Calculated properties

Within r2SCAN+rVV10, Au2LaCaSb2 (space group P63/mmc) is found to have a distance to the convex hull of 20 meV atom⁻¹, a cohesion energy of 4.27 eV/atom, a density of states at the Fermi energy of 0.34 per eV per atom, a γ_bare of 4.86 mJ/(mol K²), a density ρ of 8.65 g/cm3 and an E_form (SOC) of -1.002 eV/atom.
Fe4CrV5 (space group P4/mmm) was studied in r²SCAN, where its distance to the convex hull equals 26 meV atom⁻¹, its cohesion energy equals 4.62 eV/atom, its density of states at the Fermi energy equals 0.58 per eV per atom, its γ_bare equals 13.6 mJ/(mol K²) and its density ρ equals 6.88 g/cm3.
antiperovskite AlCe3N was studied in r²SCAN, where its distance to the convex hull equals 0.0 meV atom⁻¹, its cohesion energy equals 4.94 eV/atom, its density of states at the Fermi energy equals 1.15 per eV per atom, its γ_bare equals 13.60 mJ/(mol K²) and its density ρ equals 6.47 g/cm3.
Ga6Pt3La (space group P21/m) was studied in r²SCAN, where its distance to the convex hull equals 42 meV atom⁻¹, its cohesion energy equals 4.57 eV/atom, its density of states at the Fermi energy equals 0.32 per eV per atom, its γ_bare equals 7.5 mJ/(mol K²), its density ρ equals 10.43 g/cm3 and its E_form (SOC) equals -0.761 eV/atom.
CuPtNi14 (space group Amm2) was studied in r²SCAN, where its distance to the convex hull equals 39 meV atom⁻¹, its cohesion energy equals 4.66 eV/atom, its density of states at the Fermi energy equals 1.07 per eV per atom, its γ_bare equals 40.5 mJ/(mol K²), its density ρ equals 10.21 g/cm3 and its E_form (SOC) equals 0.011 eV/atom.
Within r²SCAN, Y2Ni3Ir (space group R-3m) is found to have a distance to the convex hull of 0.0 meV atom⁻¹, a cohesion energy of 5.42 eV/atom, a density of states at the Fermi energy of 1.05 per eV per atom, a γ_bare of 14.82 mJ/(mol K²), a density ρ of 9.59 g/cm3 and an E_form (SOC) of -0.533 eV/atom.
Within r2SCAN, harmonic, at constant volume, AuSc2 (space group Pnma) is found to have a lattice specific heat at 298 K in the harmonic approximation (r2SCAN) of 71.1 J/(mol K).
Within r²SCAN, Hf3AlC2 MAX phase (space group P63/mmc) is found to have a distance to the convex hull of 0.0 meV atom⁻¹, a cohesion energy of 7.22 eV/atom, a density of states at the Fermi energy of 0.22 per eV per atom, a γ_bare of 3.12 mJ/(mol K²), a density ρ of 10.65 g/cm3 and an E_form (SOC) of -0.900 eV/atom. Experimentally, it has a density of 10.65 g/cm³ (theoretical density from lattice parameters).